ordered K<sub>0.5</sub>Na<sub>0.5</sub>SrBr<sub>3</sub> (space group R3)
functional: DFT-PBEsol
remark: without LO-TO splitting
highest phonon wavenumber at q = 0 (without LO–TO splitting): 147 cm-1

wurtzite MgTe
functional: AM05
remark: without LO-TO splitting
highest phonon wavenumber at q = 0 (without LO–TO splitting): 257 cm-1

PdNiO<sub>2</sub> (space group R-3m), +0.5% biaxial strain parallel to (0001)
functional: DFT-PBEsol
remark: without LO-TO splitting
highest phonon wavenumber at q = 0 (without LO–TO splitting): 624 cm-1

Cd<sub>3</sub>SeTe<sub>2</sub> (space group P6<sub>3</sub>mc)
functional: DFT-PBEsol
remark: without LO-TO splitting
highest phonon wavenumber at q = 0 (without LO–TO splitting): 189 cm-1

Pb<sub>2</sub>AlNbO<sub>6</sub> (space group Fm-3m), shear strain of +1.2% between the [001] and [110] directions
functional: DFT (r2SCAN)
remark: without LO-TO splitting
highest phonon wavenumber at q = 0 (without LO–TO splitting): 814 cm-1

RbAgTe (space group P6<sub>3</sub>/mmc)
functional: DFT (r2SCAN)
remark: without LO-TO splitting
highest phonon wavenumber at q = 0 (without LO–TO splitting): 131 cm-1

YAuSTe (space group R-3m)
functional: r2SCAN+D3(BJ)
remark: without LO-TO splitting
highest phonon wavenumber at q = 0 (without LO–TO splitting): 292 cm-1

Ba<sub>4</sub>GeP<sub>4</sub> (space group P-43n)
functional: r2SCAN+rVV10
remark: without LO-TO splitting
highest phonon wavenumber at q = 0 (without LO–TO splitting): 326 cm-1

ordered Ba<sub>0.5</sub>Sr<sub>0.5</sub>Cl<sub>2</sub> (space group P4/mmm)
functional: PET-MAD-S 1.6 (machine-learned potential)
remark: without LO-TO splitting
highest phonon wavenumber at q = 0 (without LO–TO splitting): 206 cm-1

ordered Mg<sub>0.5</sub>Cd<sub>0.5</sub>Se<sub>0.5</sub>Te<sub>0.5</sub> (space group R3m), +2% biaxial strain parallel to (10-10)
functional: DFT-PBEsol
remark: without LO-TO splitting
highest phonon wavenumber at q = 0 (without LO–TO splitting): 240 cm-1

SrLi<sub>2</sub>SiSSe<sub>3</sub> (space group Cm)
functional: DFT-PBEsol
remark: without LO-TO splitting
highest phonon wavenumber at q = 0 (without LO–TO splitting): 495 cm-1

Be3N2 (space group P63/mmc), -1.2% biaxial strain in the (0001) plane
functional: DFT (r2SCAN)
remark: without LO-TO splitting
highest phonon wavenumber at q = 0 (without LO–TO splitting): 1117 cm-1

LaGeS<sub>3</sub> (space group P2<sub>1</sub>/c)
functional: DFT (r2SCAN)
remark: without LO-TO splitting
highest phonon wavenumber at q = 0 (without LO–TO splitting): 417 cm-1

In<sub>2</sub>Si (space group Fm-3m)
functional: vdW-DF-cx
remark: without LO-TO splitting
highest phonon wavenumber at q = 0 (without LO–TO splitting): 185 cm-1

SrGaP (space group P4/nmm), on the lattice of SrSnP
functional: hybrid DFT (HSE06)
remark: without LO-TO splitting
highest phonon wavenumber at q = 0 (without LO–TO splitting): 382 cm-1

HfTiZnIn (space group P4mm)
functional: PET-OMat-S (machine-learned potential)
remark: without LO-TO splitting
highest phonon wavenumber at q = 0 (without LO–TO splitting): 214 cm-1

Mg<sub>3</sub>Ni<sub>3</sub>P<sub>4</sub> (space group P-43m)
functional: MACE-MPA-0 (machine-learned potential)
remark: without LO-TO splitting
highest phonon wavenumber at q = 0 (without LO–TO splitting): 334 cm-1

L12 ZrPt<sub>3</sub>, +0.75% biaxial strain parallel to (001)
functional: MACE-MPA-0 (machine-learned potential)
remark: without LO-TO splitting
highest phonon wavenumber at q = 0 (without LO–TO splitting): 184 cm-1

Ta<sub>3</sub>Cr (space group P4/mmm), -1% biaxial strain parallel to (100)
functional: PET-OMat-S (machine-learned potential)
remark: without LO-TO splitting
highest phonon wavenumber at q = 0 (without LO–TO splitting): 250 cm-1

SrLaFeSnO<sub>6</sub> (space group Pc)
functional: r2SCAN+U
remark: without LO-TO splitting
highest phonon wavenumber at q = 0 (without LO–TO splitting): 702 cm-1

KFeCl<sub>4</sub> (space group Pnna)
functional: r2SCAN+U+rVV10
remark: without LO-TO splitting
highest phonon wavenumber at q = 0 (without LO–TO splitting): 394 cm-1

Al<sub>4</sub>CN<sub>2</sub>O (space group I-42m), P = 12 GPa
functional: DFT-PBEsol
remark: without LO-TO splitting
highest phonon wavenumber at q = 0 (without LO–TO splitting): 873 cm-1

SrCuAsF (space group P4/nmm), +1.12% shear strain between [100] and [001]
functional: DFT (r2SCAN)
remark: without LO-TO splitting
highest phonon wavenumber at q = 0 (without LO–TO splitting): 295 cm-1

LaNiAs (space group I4<sub>1</sub>md)
functional: SevenNet-0 (machine-learned potential)
remark: without LO-TO splitting
highest phonon wavenumber at q = 0 (without LO–TO splitting): 221 cm-1